1. monoclinic HfO2 in P21/c, In on Hf's site next to Sr on Hf's site: hybrid DFT (HSE06) (remark: the host may rearrange around In_Hf–Sr_Hf(-1); the host may rearrange around Sr_Hf(0)) binding energy (positive if they attract) (In_Hf(-1) + Sr_Hf(0) → In_Hf–Sr_Hf(-1)) 0.65 eV
2. ordered Hf0.5Zr0.5O2 in No. 7, Ga–Al complex (Ga_Hf–Al_Zr), an ordered alloy: hybrid DFT (HSE06) (remark: the host may rearrange around Al_Zr–Ga_Hf(+1); the host may rearrange around Al_Zr(+1); the host may rearrange around Ga_Hf(+1)) binding energy (positive if they attract) (Fermi level at the host's own trapped hole's level) 1.14 eV